{"compound": "orthorhombic Mg₂PCl", "space_group": "Pmc2₁", "method": "r2SCAN", "formation energy [eV atom⁻¹]": -1.15}
{"compound": "CrNi3B4", "space_group": "Cmc21", "method": "r2SCAN", "maximum local magnetic moment [Bohr magnetons]": 1.49, "saturation magnetization [T]": 0.32, "magnitude of the spin polarization at the Fermi level [%]": 3, "lowest energy among non-FM spin configurations, referenced to FM [meV per magnetic atom]": 15}